DFT results

Crystal & Space group & Functional & Remark & Result \\
\hline
Cd$_2$SSe & I4$_1$/amd, #141 & LDA & - & volume of the conventional unit cell 323.9 Å³; number of formula units Z 4; volume per atom 20.24 Å³ \\
Ga$_2$Ru$_5$Hf$_2$ & P-3m1, #164 & r2SCAN & - & volume of the conventional unit cell 271.8 Å³; number of atoms in the cell 18; volume per atom 15.10 Å³ \\
WMoN$_2$ & P-6m2, #187 & PBE & - & volume of the conventional unit cell 41.19 Å³; number of atoms in the cell 4; volume per atom 10.30 Å³ \\
Zr$_2$PbBaO$_6$ & P4/mmm, #123 & PBE & - & volume of the conventional unit cell 149.0 Å³; number of atoms in the cell 10 \\
NdHoSiO4Te & Pbcm & r2SCAN & - & volume of the conventional unit cell 486.1 Å³; number of formula units Z 4; volume per atom 15.19 Å³ \\
GeS2 & Pnnm & PBEsol & - & volume of the conventional unit cell (Z = 2) 124.0 Å³ \\
Ru$_2$PtCoSi$_5$ & P3m1, #156 & PBEsol & doubtful: it relaxed to a cell whose proportions differ from the given one's by over 8% & volume of the conventional unit cell (Z = 1) 129.5 Å³; volume per atom 14.39 Å³ \\
PdPt3In4 & Im-3m & PBEsol & - & volume of the conventional unit cell (16 atoms) 277.7 Å³ \\